1. Mg12In3Bi (space group No. 123): r2SCAN meta-GGA unscreened plasma energy of free electrons 6.63 eV, least unscreened plasma energy over polarisations 5.78 eV, lowest plasmon 11.58 eV, plasmonic quality −ε1/ε2 at 633 nm 1.2, sunlight absorbed by an opaque piece 20 %, daylight through a 10 nm film 17 %
2. Zr3Cd2O (space group No. 213): r2SCAN meta-GGA shear modulus 70 GPa, Young's modulus 178 GPa
3. Ru5Ni (space group Cmmm): DFT (PBEsol) (remark: without LO-TO splitting) highest zone-center phonon frequency 251 cm⁻¹
4. YScSe3 (space group Pnma): r2SCAN meta-GGA field gradient Vzz (Y) -6.53 ×10²¹ V/m², field gradient's asymmetry (Y) 0.61, field gradient Vzz (Sc) -1.31 ×10²¹ V/m², field gradient's asymmetry (Sc) 0.84, quadrupole coupling size (Sc) 6.95 MHz, highest NQR line (Sc) 1.37 MHz
5. Li2CaCeCl8 (space group No. 2): r²SCAN+rVV10 energy above hull 52 meV/atom, cohesive energy 4.01 eV/atom, density 2.52 g/cm³
6. Ba3Sr5 (space group No. 65): r2SCAN meta-GGA elastic constant (C11) 12.5 GPa, elastic constant (C12) 9.0 GPa, elastic constant (C13) 9.7 GPa, elastic constant (C22) 13.1 GPa, elastic constant (C23) 9.8 GPa, elastic constant (C33) 11.7 GPa
7. Ti4Ta4CrMo (space group P-1): optPBE-vdW formation energy -0.01 eV per atom
8. InAlS3 (space group No. 169): HSE06 hybrid DFT theoretical band gap 3.44 eV